First-principles data

HgRuS₂O₈ (P1̄)
functional: DFT (r2SCAN)
hole effective mass at 7° from the c axis: 2.2 mₑ
valence-band hole effective mass at an angle of 5° to a: 6.3 mₑ
hole mass 8° off the (010) normal: 13 mₑ

BaP₃NO₁₁ (P2₁/c)
functional: DFT (r2SCAN)
valence-band hole effective mass at an angle of 3° to a: 34 mₑ
hole effective mass along the b axis: 47 mₑ

Pt₂NaK₃O₆ (C2/m)
functional: DFT (r2SCAN)
valence-band hole effective mass at an angle of 4° to a: 1.2 mₑ
hole effective mass along the b axis: 1.5 mₑ
effective mass of holes at 4° to the ab-plane normal: 8.1 mₑ

NaCr5Se8 (C2/m)
functional: DFT (r2SCAN)
m*h (15° off [101̄]): 0.44 mₑ
hole effective mass along the b axis: 1.8 mₑ
m*h (26° off [101]): 7.6 mₑ

Cs2YAcS4 (P2/m)
functional: r2SCAN+rVV10
valence-band hole effective mass at an angle of 16° to a: 0.72 mₑ
hole effective mass along the b axis: 1.8 mₑ
effective mass of holes at 16° to the ab-plane normal: 3.1 mₑ

Pt₂KRbO₄ (Amm2)
functional: DFT (r2SCAN)
effective hole mass parallel to a: 0.44 mₑ

MnHgPoO₆ (P312)
functional: DFT (r2SCAN)
effective hole mass parallel to the ab plane: 2.2 mₑ
hole effective mass along the c axis: 1.0 mₑ

TlNaK₂O₃ (P2₁/c)
functional: DFT (r2SCAN)
m*h (13° off [101]): 3.7 mₑ
m*h (22° off [101̄]): 16 mₑ
hole effective mass along the b axis: 16 mₑ

G-type La₂Si₂O₇
functional: DFT (r2SCAN)
effective mass of holes at 33° to the bc-plane normal: 4.2 mₑ
hole effective mass along the b axis: 9.0 mₑ
hole effective mass at 33° from the c axis: 18 mₑ

orthorhombic La2CoO4 (Cmce)
functional: r2SCAN+U
effective hole mass parallel to a: 0.97 mₑ
hole effective mass along the c axis: 4.2 mₑ

Cm₂SnI₂ (P3̄m1)
functional: r2SCAN+rVV10
effective hole mass parallel to the ab plane: 0.80 mₑ
hole effective mass along the c axis: 14 mₑ

BiAgF₄ (I4₁/amd)
functional: DFT (r2SCAN)
effective hole mass parallel to the ab plane: 9.7 mₑ
hole effective mass along the c axis: 14 mₑ

CuN₂O₆ (Pmn2₁)
functional: DFT (r2SCAN)
hole effective mass along the b axis: 2.2 mₑ
hole effective mass along the c axis: 3.9 mₑ
effective hole mass parallel to a: 5.7 mₑ

YKP₂O₇ (Cmcm)
functional: DFT (r2SCAN)
effective hole mass parallel to a: 2.4 mₑ
hole effective mass along the b axis: 2.5 mₑ
hole effective mass along the c axis: 22 mₑ

Eu₂AtBr₃ (P6₃mc)
functional: r2SCAN+rVV10
effective hole mass parallel to the ab plane: 17 mₑ

MnAcTl₂O₆ (P1)
functional: DFT (r2SCAN)
m*h (13° off [110]): 3.5 mₑ
hole effective mass at 12° from the c axis: 11 mₑ

SnSrSiO₅ (C2/c)
functional: DFT (r2SCAN)
valence-band hole effective mass at an angle of 15° to a: 1.1 mₑ
effective mass of holes at 15° to the ab-plane normal: 3.8 mₑ
hole effective mass along the b axis: 27 mₑ

Rb2Mo3O10 (C2/c)
functional: DFT (r2SCAN)
hole effective mass at 2° from the c axis: 4.3 mₑ
hole effective mass along the b axis: 16 mₑ

HoTl₂NaI₆ (R3)
functional: r2SCAN+rVV10
effective hole mass parallel to the ab plane: 1.5 mₑ
hole effective mass along the c axis: 2.6 mₑ

C₁₇H₁₁CoN₃O₄ (Pc)
functional: r2SCAN+rVV10
effective mass of holes at 19° to the bc-plane normal: 35 mₑ

VThO₄Cl (C2/m)
functional: DFT (r2SCAN)
hole effective mass along the c axis: 0.65 mₑ

C7H13O8N (P1)
functional: r2SCAN+rVV10
m*h (18° off [11̄0]): 6.1 mₑ
effective mass of holes at 18° to the ab-plane normal: 33 mₑ

Mn3(P2O7)2 (P1)
functional: r2SCAN+U
hole mass 7° off the (010) normal: 4.1 mₑ
hole effective mass at 4° from the c axis: 9.5 mₑ

Sr2SiS4 (Pnma)
functional: DFT (r2SCAN)
hole effective mass along the b axis: 0.77 mₑ
hole effective mass along the c axis: 1.6 mₑ
effective hole mass parallel to a: 2.5 mₑ

TiCsSeS₂ (P1̄)
functional: r2SCAN+rVV10
hole effective mass at 5° from the c axis: 0.73 mₑ
m*h (9° off [11̄0]): 2.5 mₑ
effective mass of holes at 22° to the bc-plane normal: 9.2 mₑ

PuK₃Sb₂Te₆ (C2/m)
functional: r2SCAN+rVV10
hole effective mass along the b axis: 8.4 mₑ
effective hole mass parallel to a: 25 mₑ

RbAu(SeO4)2 (C2/m)
functional: DFT (r2SCAN)
hole effective mass along the b axis: 1.8 mₑ
effective mass of holes at 12° to the bc-plane normal: 32 mₑ

Co(N2H5)2(SO4)2 (P-1)
functional: r2SCAN+U+rVV10
m*h (12° off [101]): 2.6 mₑ
hole mass 16° off the (010) normal: 5.5 mₑ
m*h (21° off [101̄]): 34 mₑ

MgCa₂TeO₆ (C2/m)
functional: DFT (r2SCAN)
hole effective mass along the b axis: 1.3 mₑ
hole effective mass at 2° from the c axis: 1.5 mₑ
effective mass of holes at 2° to the bc-plane normal: 13 mₑ

YCo3O6 (C2/m)
functional: r2SCAN+U
hole effective mass at 5° from the c axis: 3.0 mₑ
effective mass of holes in the plane normal to that direction: 2.8 mₑ

KPbScCl6 (P-31c)
functional: r2SCAN+rVV10
effective hole mass parallel to the ab plane: 9.4 mₑ
hole effective mass along the c axis: 15 mₑ

C12H14N2O3S3 (P-1)
functional: r2SCAN+rVV10
m*h (23° off [110]): 2.5 mₑ
m*h (6° off [11̄0]): 3.5 mₑ
effective mass of holes at 8° to the ab-plane normal: 20 mₑ